Formula	Space group	System	Method	Remark	Result
paramontroseite O2V	-	-	r2SCAN+U shifted to the HSE06 gap	-	computed optical absorption onset relative to E_g 0.32 eV; energy at which direct absorption first reaches 10 per micrometre 2.79 eV; direct absorption coefficient at 589 nm 0.00 per μm; limiting efficiency of a 0.5-micrometre-thick solar cell based on the direct absorption spectrum 7.9 %
DyH3NiO7S	Pnma, orthorhombic	-	hybrid DFT (HSE06)	4f levels left out	computed minimum direct band gap 5.70 eV
P2Ti	Pnma, orthorhombic	-	r2SCAN + spin-orbit coupling	The undoped crystal's own electrons and holes change the coefficient by 10 μV/K or more up to 10²¹ per cm³ at 300 K, up to 10²¹ at 600 K and up to 10²¹ at 900 K, and the second set's often at heavier doping and lower temperature too. Those values, of which some even have their sign reversed, hang on the overlap, and on giving electrons and holes the same relaxation time. r2SCAN can close a real gap	undoped c-axis Seebeck coefficient at 300 K -16 μV/K; undoped c-axis Seebeck coefficient at 600 K -29 μV/K; undoped c-axis Seebeck coefficient at 900 K -39 μV/K
RhSi3Y3	C2/m, monoclinic	-	DFT (r2SCAN)	-	bulk modulus B_0 104 GPa
InRh2	Pnma, orthorhombic	-	DFT (r2SCAN)	-	⟨V_Bader⟩(Rh) 16.4 Å³; ⟨V_Bader⟩(In) 14.2 Å³
Ge8Pd3Pt3	P2/m, monoclinic	ordered P2/m structure with 0% unlike-atom pairs	DFT-PBEsol	-	average volume per atom 17.3 Å3/atom
LuHOSe	P21/m	-	DFT-PBEsol	-	heat of formation -1.96 eV/atom
Ba6Bi2NSe	P21/c, monoclinic	-	r2SCAN+rVV10	-	DOS at the Fermi level (SOC included) 0.50 per eV per atom
ordered Cd0.5Zn0.5S(01-11)	R32, rhombohedral	-	r2SCAN+rVV10	-	surface energy σ 0.38 J m⁻²
Fr4O17Pa3Si4	C2/m, monoclinic	-	DFT (r2SCAN)	-	principal component of the electric field gradient at the silicon site 2.00 ×10²¹ V/m²; η of the EFG at Si 0.33
Sc2Zr2O7	C2/m	(001) surface, ending in half a plane of Sc over 2 O	DFT (r2SCAN)	-	surface energy σ 0.90 J m⁻²
HI2La	P63/mmc, hexagonal	-	optB88-vdW	-	frequency of the lowest Γ-point optical mode (negative values denote imaginary frequencies) 15.47 cm⁻¹